Calculations on tetragonal B$_2$MnZr$_2$ (P4/mbm) with r2SCAN yield a plasma energy ħω_p of 2.37 eV, an rms Fermi velocity ⟨v_F²⟩^(1/2) of 2.04 ×10⁵ m/s, a ρλ of 19.3 ×10⁻¹⁶ Ω m², a minimum plasma frequency of 2.18 eV, an ω$_p$,max of 2.71 eV and a ρλ product along the best axis of 16.5 ×10⁻¹⁶ Ω m².